First-principles data

tetragonal Pt2FeAl (space group I4/mmm) by DFT (r2SCAN) => net spin moment 0.9 μ_B/atom
monoclinic In3GaAl2P6 (space group Cm) by DFT (PBEsol) => formation enthalpy -0.3 eV per atom
hexagonal Mg3RhIr2Ga3 (space group P-62m) by DFT (r2SCAN) => per-atom electron population of the occupied Rh(4d) states 8.5, occupied Rh 4d band centre relative to E_F -2.71 eV, per-atom electron population of the occupied Ir(5d) states 8.4, occupied Ir 5d band centre relative to E_F -2.53 eV, per-atom electron population of the occupied Ga(4s) states 1.3, occupied Ga 4s band centre relative to E_F -6.87 eV
hexagonal hafnium (space group P6/mmm) by DFT (r2SCAN) => percentage change in lattice constant a for a volume change of 1% 0.34, percent c-axis strain at 1% volumetric strain 0.31
tetragonal Li2Pd5Sn (space group I4/mmm) by DFT (r2SCAN) => optical reflectivity R at 450 nm 53 %, optical reflectivity R at 550 nm 55 %, optical reflectivity R at 633 nm 55 %, optical reflectivity R at 650 nm 56 %
tetragonal MgAgBi (space group P4/nmm) by PET-MAD-S 1.6 (machine-learned potential) => single-crystal elastic constant C44 7.32 GPa, polycrystalline Poisson's ratio ν (Hill average) 0.393, longitudinal wave velocity of the polycrystalline aggregate 2.872 km s⁻¹, transverse wave speed c_T in a polycrystalline solid 1.208 km s⁻¹, Θ_D (elastic) 141.8 K
orthorhombic MgMnO3 (space group Cmcm) by DFT (r2SCAN) (remark: not the ground state) => net spin moment 0.6 μ_B/atom
monoclinic TaB3 (space group C2/m) by DFT (r2SCAN) => D(E_F) 0.19 per eV per atom
monoclinic Si2Se3S (space group Cm), hydrogen at an interstitial site by hybrid DFT (HSE06) => E(1+/1−) - E_VBM 1.80 eV, E_CBM - E(1+/1−) 1.09 eV
orthorhombic Ag4TeSe (space group Amm2) by DFT (r2SCAN) => second-order elastic constant C44 12.9 GPa, second-order elastic constant C55 24.7 GPa, second-order elastic constant C66 12.1 GPa
monoclinic bismuth nickelate (space group P2_1/m) by r2SCAN+U => average partial charge on bismuth by Bader partitioning 2.20 e, average partial charge on nickel by Bader partitioning 1.33 e, average partial charge on oxygen by Bader partitioning -1.18 e
AgAlTe0.208S1.792 (space group I-42d), random alloy by r2SCAN+rVV10 => volume 22 Å³ per atom